Simulation summary

When monoclinic Bi3PaBa2 (C2/m) is calculated with r2SCAN, the shear modulus G is 20 GPa and the modulus of elasticity is 52 GPa.

When rhombohedral SnNi8La3 (R3m) is calculated with r2SCAN, the shear modulus G is 29.4 GPa, the modulus of elasticity is 81.1 GPa, the Poisson's ratio is 0.38, the crystallographic density D_x is 8.84 g cm⁻³, the bulk modulus (K) is 114 GPa and the A^U is 0.28.

We ran r2SCAN+rVV10 on trigonal YCaCsBr6 (P-31c) and found that its shear modulus G is 4.0 GPa, its modulus of elasticity is 10.8 GPa, its Poisson's ratio is 0.33, its crystallographic density D_x is 3.39 g cm⁻³, its bulk modulus (K) is 6.8 GPa and its A^U is 6.1.

When TiIrAl5 (P4/mmm) is calculated with r2SCAN, the shear modulus G is 72.4 GPa, the modulus of elasticity is 183 GPa, the Poisson's ratio is 0.26, the crystallographic density D_x is 5.51 g cm⁻³, the bulk modulus (K) is 128 GPa and the A^U is 0.18.